PbNa2I4 in Cmmm, Mg-on-Na substitution, at the defect's most favorable μ limit; r2SCAN+rVV10 with HSE06 band edges (remark: further charges may be stable); E_form at the VBM (q = +1): -1.30 eV
In2Se3 in Cc, In vacancy, 4a site, fractional coordinates 0, 0.08, 0, growth limit where the defect forms most readily; r2SCAN+rVV10 with HSE06 band edges (remark: further charges may be stable); E_form at the VBM (q = +1): 1.50 eV; E_form at the VBM (q = -1): 2.18 eV; E_form at the VBM (q = -2): 3.75 eV; E_form at the VBM (q = -3): 5.21 eV
delafossite GaCuO2, native Cu interstitial, at the defect's most favorable μ limit; r2SCAN with HSE06 band edges; E_form at the VBM (q = +1): 1.35 eV; E_form at the VBM (q = 0): 3.72 eV
antiperovskite Ca3BiN in Pm-3m, Fe on Ca's site, in the growth that favours it most; r2SCAN with HSE06 band edges (remark: further charges may be stable); E_form at the VBM (q = +1): 1.17 eV; E_form at the VBM (q = 0): 1.07 eV; E_form at the VBM (q = -1): 2.24 eV; E_form at the VBM (q = -2): 4.04 eV
RbBSe3 in P21/c, Sb-on-Se substitution, lattice site 4e (0.44, 0.68, 0.68), growth environment where the defect forms most readily; r2SCAN+rVV10 with HSE06 band edges; E_form at the VBM (q = +1): 1.04 eV; E_form at the VBM (q = 0): 1.52 eV; E_form at the VBM (q = -1): 2.44 eV
zinc blende GeSi, La-on-Ge substitution, at the defect's most favorable μ limit; r2SCAN with HSE06 band edges; E_form at the VBM (q = -1): 4.98 eV; E_form at the VBM (q = -2): 6.51 eV
Ca2Sb in I4/mmm, Se-on-Sb substitution, at the defect's most favorable μ limit; r2SCAN+rVV10 with HSE06 band edges (remark: further charges may be stable); E_form at the VBM (q = +1): 0.45 eV
zircon-type ZrSiO4, P-on-Si substitution, at the defect's most favorable μ limit; r2SCAN with HSE06 band edges; E_form at the VBM (q = +1): -4.02 eV; E_form at the VBM (q = 0): 1.44 eV; E_form at the VBM (q = -1): 7.23 eV
Ga3Cu3Te4Se2 in C2, Te vacancy, 4c site (0.17, 0.26, 0.17), most favorable growth conditions for this defect; r2SCAN+rVV10 with HSE06 band edges (remark: further charges may be stable); E_form at the VBM (q = 0): 2.19 eV; E_form at the VBM (q = -1): 3.15 eV; E_form at the VBM (q = -2): 3.96 eV
PtZnSr3O6 in R-3c, N-on-O substitution, at the defect's most favorable μ limit; r2SCAN with HSE06 band edges; E_form at the VBM (q = 0): 3.56 eV; E_form at the VBM (q = -1): 5.42 eV
YF3 in P-3c1, F vacancy, site 12g at 0.07 0.37 0.92, in the growth that favours it most; r2SCAN with HSE06 band edges (remark: further charges may be stable); E_form at the VBM (q = +1): -6.99 eV; E_form at the VBM (q = 0): 0.81 eV; E_form at the VBM (q = -1): 8.77 eV
Mg3Se2S in Cc, F-on-Se substitution, 4a site, fractional coordinates 0.38, 0.25, 0.63, growth limit where the defect forms most readily; r2SCAN+rVV10 with HSE06 band edges; E_form at the VBM (q = +1): -0.98 eV
AgK2SbS4 in Pnn2, Ag vacancy, 2a site, fractional coordinates 0, 0, 0.51, growth limit where the defect forms most readily; r2SCAN+rVV10 with HSE06 band edges (remark: further charges may be stable); E_form at the VBM (q = 0): 0.65 eV; E_form at the VBM (q = -1): 1.02 eV
Ga2Si2O7 in P21/c, H interstitial, at the defect's most favorable μ limit; r2SCAN with HSE06 band edges; E_form at the VBM (q = +1): -2.38 eV; E_form at the VBM (q = -1): 7.06 eV
Ca5SeS4 in C2/m, native Ca interstitial, at the defect's most favorable μ limit; r2SCAN with HSE06 band edges (remark: further charges may be stable); E_form at the VBM (q = +2): -1.19 eV; E_form at the VBM (q = +1): 1.85 eV; E_form at the VBM (q = 0): 5.04 eV
GaAs, S-on-As substitution, at the defect's most favorable μ limit; r2SCAN with HSE06 band edges (remark: further charges may be stable); E_form at the VBM (q = +1): -0.10 eV; E_form at the VBM (q = 0): 1.25 eV